Simulation summary

crystal  space group  theory  remark  result
CaIrP  Pnma  DFT (r2SCAN)  -  magnetic moment 0.00 μB/formula unit
YPd3Ga2  P6/mmm  DFT (r2SCAN)  -  magnetic moment 0.00 μB/formula unit
Rb2Tl4O7  P-31m  r²SCAN+rVV10  -  total magnetic moment 0.00 μB/formula unit
AgUOsO6  P21  DFT (r2SCAN)  -  magnetic moment 0.00 μB per formula unit
YCr2Mo5O12  R3  r²SCAN+U  the magnetic order is undecided  total spin moment per formula unit 0.00 μB
Cs3FeO4  I4/mmm  DFT (r2SCAN)  another spin order may be lower  magnetic moment 5.00 μB/formula unit
Hf3In2Ga  Cmcm  DFT (r2SCAN)  -  total moment μ_tot 0.00 μB per formula unit
zirconium(II) chloride  Pnma  r²SCAN+D3  -  total magnetization per formula unit 0.00 μ_B
Na2BaAgH5  I4/mcm  DFT (r2SCAN)  -  magnetic moment 0.00 μB/formula unit
Hf15ZrC8N8  P1  DFT (r2SCAN)  -  magnetic moment 0.00 μB/formula unit
FeVP2O8F2  P-1  hybrid DFT (HSE06)  other calculations of this phase find no net moment  magnetic moment 5.00 μB/formula unit
GdMnO4  P4/nmm  r²SCAN+U  the magnetic order is undecided  net moment 0.00 μB/formula unit
Nb4MoGe5Sb5  P4/nmm  DFT (r2SCAN)  the magnetic order is undecided  total magnetic moment per formula unit 0.00 μB
SrCu3Mn4O12  Im-3  r²SCAN+U+rVV10  -  total magnetic moment per formula unit 9.0 μB
beta-TaRu  -  DFT (r2SCAN)  -  total magnetic moment 0.5 μB per formula unit
Cu4MgO3  P21/m  DFT (r2SCAN)  -  magnetic moment per formula unit 0.00 μB
TmIr4B4  P42/n  DFT (PBE)  4f moments left out  magnetic moment 0.00 μB per formula unit
monoclinic yttrium oxide hydroxide  -  r²SCAN+rVV10  -  total moment μ_tot 0.00 μB per formula unit
hematite (iron sesquioxide)  -  DFT (r2SCAN)  doubtful: the cells may be in different spin or electronic states, so their differences needn't come from the stated change; other calculations of this phase find no net moment  total spin moment 10.00 μB per formula unit
LuB  P6/mmm  r²SCAN+rVV10  -  total moment μ_tot 0.00 μB per formula unit
LiCr3TeO8  R3m  r²SCAN+U  the magnetic order is undecided  total spin moment 3.00 μB per formula unit
TaNi2Ru  P4/mmm  DFT (r2SCAN)  -  net moment per formula unit 0.57 μB
Mg2Si  Pnma  DFT (r2SCAN)  -  total spin moment per formula unit 0.00 μB
MoIn2SbO8  Cmmm  DFT (PBEsol)  other calculations of this phase find no net moment  net moment per formula unit 0.93 μB
Sr2MgSi2  P4/mbm  DFT (r2SCAN)  the magnetic order is undecided  total spin moment per formula unit 0.57 μB
KBiSe2  R-3m  DFT (r2SCAN)  -  magnetic moment per formula unit 0.00 μB
CoThI6  C2  r²SCAN+U+rVV10  -  net magnetic moment 0.00 μB/formula unit
EuGa2  P63/mmc  DFT (PBE)  -  total moment μ_tot 7.00 μB per formula unit
Ta5C4  P-3m1  DFT (PBE)  -  total magnetization per formula unit 0.00 μ_B
YPd2Ge  Pnma  DFT (PBE)  -  total moment μ_tot 0.00 μB per formula unit
CeCu2Ge2  I4/mmm  DFT (PBEsol)  -  magnetic moment 0.42 μB/formula unit
delafossite silver aluminium oxide  R-3m  hybrid DFT (HSE06)  -  total spin moment 0.00 μB/formula unit